{"formula": "YV6W", "sg": "Pmmn", "xc": "DFT-r2SCAN", "density [g/cm³]": 7.42, "energy above competing phases [meV/atom]": 80, "cohesive energy [eV/atom]": 4.96, "states at Fermi level [per eV per atom]": 1.29}
{"formula": "Y2ZnAl", "sg": "Fm-3m", "case": "(110) facet, 12.6 Å film", "xc": "r2SCAN+D3(BJ)-ATM+SOC", "work function [eV]": 3.70}
{"formula": "K2Mo2O7", "sg": "C2/m", "xc": "DFT-HSE06", "computed band gap [eV]": 5.52}
{"formula": "SeF", "sg": "P1", "xc": "r2SCAN+rVV10", "hole mass (at 3° from a) [m_e]": 0.58, "hole mass (at 20° from [1−10]) [m_e]": 13, "hole mass (at 15° from the normal to the ab plane) [m_e]": 39}
{"formula": "Cs2TaBr6", "sg": "Fm-3m", "case": "(110) surface, 15.1 Å film", "xc": "SOGGA", "remark": "doubtful: it includes the strain energy of another functional's geometry", "surface energy [J/m²]": 0.10}
{"formula": "RbTl2ZnCl5", "sg": "I4/mcm", "xc": "r2SCAN+rVV10 shifted to the HSE06 gap", "refractive index at 589 nm (across c)": 2.00, "refractive index at 589 nm (along c)": 1.95}
{"formula": "Sr0.5Pb0.5HfO3/Y0.5Bi0.5Sc0.25In0.75O3 on Sr0.5Pb0.5HfO3(001)", "xc": "a dielectric-dependent hybrid+SOC", "remark": "this method failed a lab check: barrier for electrons", "electron barrier from the first layer into the second [eV]": -0.229}
{"formula": "Ca8Rh4B", "sg": "Fd-3m", "xc": "DFT-r2SCAN", "magnetisation [T]": 0.011, "spin polarisation at Fermi level [%]": -4}
{"formula": "Sr3CeTh2P6", "sg": "C2/m", "xc": "r2SCAN+SOC", "r2SCAN gap with the coupling [eV]": 0.74}
{"formula": "Nb3Co4Ag", "sg": "C2/m", "xc": "PBEsol+DMFT", "computed band gap [eV]": 0.00}
{"formula": "V2CP MAX phase", "xc": "r2SCAN-L", "computed band gap [eV]": 0.00}
{"formula": "Pd6ZnBi", "sg": "P4/mmm", "xc": "DFT-r2SCAN", "electrons per atom (filled shells, Bi 6p)": 2.9, "band centre from the Fermi level (filled shells, Bi 6p) [eV]": -4.47}
{"formula": "Co2NiAl3", "sg": "P3m1", "case": "(11-20) surface, 4.0 Å film", "xc": "DFT-HSE06", "work function [eV]": 4.31}
{"formula": "In4SnTe7", "sg": "Pmn21", "xc": "r2SCAN+rVV10", "gap slope with pressure [meV/GPa]": -187, "computed gap slope with log volume [eV]": 3.38, "computed least direct gap slope with log volume [eV]": 3.38, "hydrostatic bulk modulus [GPa]": 18.1}
{"formula": "U3O8", "sg": "Cmcm", "xc": "DFT-HSE06", "computed least direct gap [eV]": 2.86}
{"formula": "tialite (Al2TiO5)", "xc": "QSGW with the vertex", "band gap by QSGW with the vertex [eV]": 6.43, "least direct gap by QSGW with the vertex [eV]": 6.65}
{"formula": "Ca2NiPd3Sn4", "sg": "P-4m2", "xc": "DFT-r2SCAN", "electrons per atom (filled shells, Sn 5p)": 3.0, "band centre from the Fermi level (filled shells, Sn 5p) [eV]": -2.94}
{"formula": "Pd6InSb", "sg": "P4/mmm", "xc": "DFT-r2SCAN", "absorption of a small sphere in water (400 to 700 nm) [μm²/μm³]": 14, "absorption of a small sphere in water (700 to 1350 nm) [μm²/μm³]": 3.0}
{"formula": "RbCdBr2F", "sg": "P21/m", "xc": "DFT-HSE06", "computed band gap [eV]": 4.21}
{"formula": "Al4PAs3", "sg": "P-4m2", "xc": "GFN1-xTB (tight binding)", "shear modulus (Hill average) [GPa]": 30.17, "Young's modulus (Hill average) [GPa]": 78.96, "elastic constant C11 [GPa]": 116.8, "elastic constant C12 [GPa]": 33.57, "elastic constant C13 [GPa]": 55.98, "elastic constant C33 [GPa]": 94.79}
{"formula": "C12H20N4O12P4", "sg": "P-1", "xc": "r2SCAN+SOC", "valence spin splitting [meV]": 0.00, "valence spin splitting coefficient α [eV Å]": 0.00, "conduction spin splitting [meV]": 0.00, "conduction spin splitting coefficient α [eV Å]": 0.00}
{"formula": "Tm2(CO3)3", "sg": "I213", "xc": "DFT-r2SCAN", "distance to the next valence band [eV]": 0.00}
{"formula": "SrLu2S2H4", "sg": "I4/mmm", "xc": "r2SCAN+D3(BJ)-ATM", "lowest optical phonon at the zone centre (negative if imaginary) [cm⁻¹]": 72.44, "mean electronic relative permittivity": 6.197, "long-wavelength refractive index (mean over directions)": 2.489, "birefringence (extraordinary less ordinary index)": -0.048}
{"formula": "ε-TeI4", "xc": "DFT-r2SCAN", "volume [Å³ per atom]": 45.6}
{"formula": "MnZnGa", "sg": "Cmcm", "xc": "DFT-r2SCAN", "states at the Fermi level per eV per atom of its element (Mn 3d)": 0.49, "states at the Fermi level per eV per atom of its element (Zn 3d)": 0.010, "states at the Fermi level per eV per atom of its element (Ga 4s)": 0.030, "states at the Fermi level per eV per atom of its element (Ga 4p)": 0.23}
{"formula": "Rb3KCu2Sb2", "sg": "Pm", "xc": "DD-RSH-CAM", "computed smallest direct gap [eV]": 2.088}
{"formula": "Sr2P2TeO9", "sg": "P-1", "case": "negative charge carriers (e⁻)", "xc": "HSE06+SOC", "Seebeck coefficient at 300 K (doping 1e+18 per cm³) [μV/K]": -603, "Seebeck coefficient at 300 K (doping 1e+19 per cm³) [μV/K]": -405, "Seebeck coefficient at 300 K (doping 1e+20 per cm³) [μV/K]": -210, "Seebeck coefficient at 300 K (doping 1e+21 per cm³) [μV/K]": -43}
{"formula": "BaCuAs2O7", "sg": "P21/c", "xc": "r2SCAN+U", "nearest neighbours (As–O) [Å]": 1.65, "nearest neighbours (Cu–O) [Å]": 1.93, "nearest neighbours (Ba–O) [Å]": 2.64}
{"formula": "Li5TaO5", "sg": "C2/c", "case": "holes", "xc": "HSE06+SOC", "Seebeck coefficient at 900 K (doping 1e+18 per cm³) [μV/K]": 859, "Seebeck coefficient at 900 K (doping 1e+19 per cm³) [μV/K]": 661, "Seebeck coefficient at 900 K (doping 1e+20 per cm³) [μV/K]": 462, "Seebeck coefficient at 900 K (doping 1e+21 per cm³) [μV/K]": 264}
{"formula": "NaCuTe", "sg": "P4/nmm", "xc": "HSE06+SOC", "undoped conductivity over relaxation time (a, 900 K) [×10¹⁸ per Ω m s]": 0.00042, "undoped conductivity over relaxation time (c, 900 K) [×10¹⁸ per Ω m s]": 0.00034}
{"formula": "Cs2Li4ReO6", "sg": "P-3m1", "xc": "DFT-r2SCAN", "volume [Å³ per atom]": 13.2}
{"formula": "ordered Ge0.25Sn0.625Si0.125", "sg": "Cmm2", "xc": "DFT-HSE06", "volume [Å³ per atom]": 31.6}